DFT results

1. AgCdVO4 (silver cadmium vanadium oxide) (No. 8): r2SCAN cell volume (28 atoms) 384.2 Å³
2. Fe3O4 (iron oxide) (No. 74): r²SCAN+rVV10 cell volume 289.8 Å³, number of formula units Z 4, volume per atom 10.35 Å³
3. intermetallic Fe5In (No. 164): MS-PBEl cell volume (6 atoms) 78.14 Å³
4. La5AgS8 (lanthanum silver sulfide) (No. 216): HISS cell volume 1700 Å³, number of atoms in the cell 56
5. SrSnN2 (strontium tin nitride) (No. 122): r2SCAN cell volume 273.0 Å³, number of atoms in the cell 16
6. CsAu3Se2 (cesium gold selenide) (No. 164): rMS-RPBEl cell volume (Z = 1) 234.0 Å³
7. Be5Sc (P6/mmm): rSCAN cell volume 62.26 Å³, number of formula units Z 1, volume per atom 10.38 Å³
8. AuAgIn3Sn (Pmm2): HSE06 cell volume (6 atoms) 147.7 Å³